First-principles data

* pentaniobium trisilicide (Nb5Si3) (space group I4/mcm): r2SCAN net moment 0.00 μB per formula unit
* Ta4Co3Ir3Al6 intermetallic (space group C2): MS-B86bl (remark: another spin order may be lower) net moment 4.98 μB per formula unit
* BeMnAlO4 (space group P21/c): r²SCAN+U net moment 0.00 μB per formula unit
* InSnBi intermetallic (space group P63/mmc): r²SCAN+rVV10 net moment 0.00 μB per formula unit
* Fe3AlO6 (iron aluminum oxide) (space group R3): PBE net moment 5.0 μB per formula unit
* CuNiO2 (copper nickel oxide) (space group Pmmm): PBEsol+SOC net moment 0.00 μB per formula unit
* BaMgAs2 (barium magnesium arsenide) (space group Imm2): r2SCAN net moment 0.00 μB per formula unit
* tin arsenide (SnAs) (space group F-43m): r²SCAN+rVV10 net moment 0.00 μB per formula unit
* YBiTe3 (yttrium bismuth telluride) (space group R3m): rev-vdW-DF2 net moment 0.00 μB per formula unit
* Mg3Mn2HgS6 (magnesium manganese mercury sulfide) (space group P3m1): PBEsol+SOC (remark: not the ground state) net moment 10.00 μB per formula unit
* NpRh2Ge2 (neptunium rhodium germanide) (space group I4/mmm): r²SCAN-L net moment 4.25 μB per formula unit
* MnGa intermetallic (space group P213): PBEsol (remark: another spin order may be lower) net moment 2.02 μB per formula unit
* ThRuSi3 (thorium ruthenium silicide) (space group I4mm): r²SCAN+rVV10 net moment 0.00 μB per formula unit
* Th4Pa3Rh3 (space group P63mc): r2SCAN (remark: the magnetic order is undecided) net moment 0.82 μB per formula unit
* TlOs3O9 (thallium osmium oxide) (space group P6/mmm): r²SCAN+rVV10 net moment 0.00 μB per formula unit
* Li2ReCl6 (space group R-3): r²SCAN+D3(BJ)+SOC (remark: other calculations of this phase find no net moment) net moment 2.94 μB per formula unit
* MnFe2CoPt2 intermetallic (space group P2/m): PBE (remark: doubtful; another spin order may be lower) net moment 11.83 μB per formula unit
* CaZr5C3 (calcium zirconium carbide) (space group P21/m): r2SCAN (remark: the magnetic order is undecided) net moment 0.10 μB per formula unit
* MoTe (space group P63/m): r2SCAN net moment 0.00 μB per formula unit
* Sc4CO3 (space group Pm-3m): r2SCAN net moment 0.00 μB per formula unit
* Ba3Sr2Cr5O15 (space group Cmmm): PBE+U (remark: another spin order may be lower) net moment 10.05 μB per formula unit
* YTl6H (yttrium thallium hydride) (space group P4/nmm): r²SCAN+rVV10 net moment 0.00 μB per formula unit
* MnCoIrSn intermetallic (space group Pmmm): MS-B86bl (remark: doubtful: it relaxed to a cell whose proportions differ from the given one's by over 8%; another spin order may be lower) net moment 5.02 μB per formula unit
* Fe4PtPdNi2 (space group Cmmm): PBEsol (remark: another spin order may be lower) net moment 12.82 μB per formula unit